Computed values

PBE0 run on HfO2 [Pca21], Ti on Hf's site next to a vacancy of Hf (remark: Ti_Hf–v_Hf(-5) may not be converged; Ti_Hf–v_Hf(-6) may not be converged; Ti_Hf–v_Hf can rearrange into a lower defect) finished: (5-/6-) defect level above the top of the valence band = 6.17 eV
vdW-DF-cx run on Bi2OTe2 [P4/nmm, #129] finished: net magnetic moment μ = 0.0 μ_B/atom
r²SCAN with spin–orbit coupling run on Ca3Be2(HPO4)2(PO4)2·4H2O [P21/c, #14] finished: spin splitting ΔE_VB = 0.00 meV, linear spin-splitting coefficient for holes = 0.00 eV Å, conduction-electron spin splitting = 0.00 meV, SOC-induced spin-splitting parameter α (conduction band) = 0.00 eV Å
PBEsol run on Co3Ga [Pm-3m, #221], +2% biaxial strain in the (001) plane, other dimensions held finished: mean nearest-neighbour distance = 2.524 Å, d_min(Ga–first shell) = 2.524 Å, distance from gallium to the furthest atom in its first coordination sphere = 2.549 Å
r2SCAN run on Ga2S3TeZn [P1, #1] finished: static relative permittivity = 10
r²SCAN with spin–orbit coupling run on Ag2Cu2S4Ti [I-42m, #121], holes finished: thermoelectric power at 600 K and a carrier density of 1e+18 cm⁻³ = 716 uV/K, thermoelectric power at 600 K and a carrier density of 1e+19 cm⁻³ = 518 uV/K, thermoelectric power at 600 K and a carrier density of 1e+20 cm⁻³ = 322 uV/K, thermoelectric power at 600 K and a carrier density of 1e+21 cm⁻³ = 149 uV/K
r2SCAN run on B6BrCs3H12Se4 [P63mc, #186], (10-10)-oriented surface, outermost layer a half-occupied layer of H2Br2, subsurface 2 H, from the bulk band edges finished: conduction band minimum below the vacuum level = 1.3 eV
r²SCAN+U run on MoO6Sr2Y double perovskite finished: E_above_hull = 0.0 meV per atom, density ρ = 5.44 g cm⁻³
r²SCAN+rVV10 run on C18H12CuS12 [P-1, #2] finished: DOS at E_F = 0.064 per eV per atom
r2SCAN run on AgBiCr2O8 [I-4, #82] finished: average electronic dielectric constant = 6.81
r2SCAN run on CsPt(SO4)2 [P-1] (remark: without LO-TO splitting) finished: maximum zone-center phonon frequency (no LO-TO splitting) = 1298 cm^-1
r2SCAN run on NiPdSi2 [Pmc21, #26] finished: zz component of the Ni electric-field-gradient tensor in its principal axis system = -1.08 ×10²¹ V/m², η_Q(Ni) = 0.99, Ni quadrupolar coupling constant C_Q (absolute value) = 4.23 MHz, highest pure quadrupole resonance frequency of nickel = 2.44 MHz, zz component of the Pd electric-field-gradient tensor in its principal axis system = 2.88 ×10²¹ V/m², η_Q(Pd) = 0.55
r2SCAN run on AsGe4Th5 [I4/m, #87] finished: volume-normalized absorption cross section of a small nanosphere in water (400–700 nm) = 12 μm²/μm³, volume-normalized absorption cross section of a small nanosphere in water (700–1350 nm) = 5.6 μm²/μm³
r2SCAN run on Ti2Si5C7 [R3m] finished: electron effective mass m* = 0.51 m_0
r²SCAN+rVV10 run on Co4NbSn2Zr [P4/mmm, #123], (112)-oriented surface finished: electron work function = 4.5 eV
r2SCAN run on F5NaRu [C2/c, #15] finished: enthalpy of formation = -2.3 eV atom⁻¹